C4H6N6O in Cc
functional: r2SCAN+rVV10
N 2p electron count per atom (filled states): 3.5
mean energy of the filled nitrogen 2p states measured from the valence band edge: -4.39 eV

Ba₂CaCr₂O₆ in I4/mmm
functional: r2SCAN+U shifted to the HSE06 gap
RI at 589 nm (polarization ⊥ c): 2.46
c-axis refractive index at 589 nm: 2.08